Simulation summary

formula, space group, method, formation energy [eV/atom]
C9H4Cl3IO, #2, r2SCAN+rVV10, 0.0
Ni3Cu3Zn2B, #189, DFT (r2SCAN), -0.1